Computed values

crystal & space group & functional & result \\
\hline
Rb$_2$Ag$_8$Te$_3$Se$_3$ & Pmm2 & PBEsol & volume of the unit cell (16 atoms) 402.1 Å³ \\
NiAg9 & P-6m2 & MACE-MPA-0 (machine-learned potential) & volume of the conventional unit cell 173.8 Å³; number of atoms in the cell 10 \\
Ga$_4$PAs$_2$Sb & Amm2 & r2SCAN+D3(BJ)-ATM & conventional cell volume 373.2 Å³; number of formula units Z 2 \\
Ti2VBi & P4/mmm & HSEsol+SOC & unit cell volume (4 atoms) 67.87 Å³; volume per atom 16.97 Å³ \\
Be$_2$MnI$_6$ & Ibam & r2SCAN+U+rVV10 & cell volume V 1294 Å³; number of formula units Z 4 \\
PtSnSb$_2$ & Immm & PBE & unit cell volume 863.7 Å³; number of formula units Z 8 \\
pyrite-type TiO2 & Pa-3 & PBEsol & volume of the conventional unit cell (Z = 4) 114.0 Å³ \\
V$_2$CSe$_2$ & P$\bar{3}$m1 & r2SCAN & conventional cell volume (Z = 1) 77.45 Å³; volume per atom 15.49 Å³ \\
SrTl2As2 & R-3m & LDA & cell volume V (hexagonal axes, Z = 3) 432.7 Å³; volume per atom 28.85 Å³ \\
VTi$_2$KO$_6$ & No. 2 & r2SCAN+rVV10 & volume of the unit cell (Z = 2) 259.4 Å³; volume per atom 12.97 Å³ \\
Pb$_3$ZnSe$_4$ & I$\bar{4}$2m & HSE06 & unit cell volume 563.7 Å³; number of formula units Z 2; volume per atom 35.23 Å³ \\
Ga$_6$BAs$_7$ & R3m & PET-MAD-S 1.6 (machine-learned potential) & volume of the unit cell (hexagonal axes) 900.5 Å³; number of atoms in the cell 42 \\
MnCrGa$_2$ & Fm$\bar{3}$m & LDA & cell volume (Z = 4) 197.5 Å³ \\
Cu$_3$NO$_3$Se & R3c & MACE-MPA-0 (machine-learned potential) & volume of the unit cell (hexagonal axes, Z = 6) 630.2 Å³; volume per atom 13.13 Å³ \\
CsBi$_2$F$_7$ & Cmmm & SOGGA & conventional cell volume 388.4 Å³; number of formula units Z 2; volume per atom 19.42 Å³ \\
AgSb2S3Br & P21/m & r2SCAN & cell volume (14 atoms) 370.4 Å³; volume per atom 26.46 Å³ \\